compound; space group; theory; remark; result
B2HfNb; Amm2; OFR2; -; "volume of the unit cell 95.97 Å³; number of formula units Z 2"
BaCaO6RuSr; F-43m; DFT (r2SCAN); not the ground state; "cell volume (40 atoms) 566.0 Å³; volume per atom 14.15 Å³"